Computed values

monoclinic SiSe₂ in #14, arsenic dopant on a silicon site, site 4e at 0.36 0.2 0.36, in the growth that favours it most by r2SCAN+rVV10 with HSE06 band edges → charge-state +1 formation energy (EF at the VB maximum) -0.21 eV, charge-state 0 formation energy (EF at the VB maximum) 0.90 eV, charge-state -1 formation energy (EF at the VB maximum) 2.52 eV
monoclinic yttrium bismuth oxide YBiO₃ in #12, mobile holes (h⁺) by r2SCAN + spin-orbit coupling → thermoelectric power at 600 K and a carrier density of 1e+18 cm⁻³ 728 μV/K, thermoelectric power at 600 K and a carrier density of 1e+19 cm⁻³ 529 μV/K, thermoelectric power at 600 K and a carrier density of 1e+20 cm⁻³ 331 μV/K, thermoelectric power at 600 K and a carrier density of 1e+21 cm⁻³ 137 μV/K
orthorhombic barium lanthanum oxide BaLa₂O₄ in #63 by GGA-PBEsol (remark: doubtful) → directionally averaged hole effective mass (harmonic mean) 1.722 m_0
AlFe₂B₂ MAB phase, at 600 K by r²SCAN → upper cut-off frequency enclosing 50% of the integrated spectral thermal conductivity κ(ω) 161 cm-1, upper cut-off frequency enclosing 90% of the integrated spectral thermal conductivity κ(ω) 264 cm-1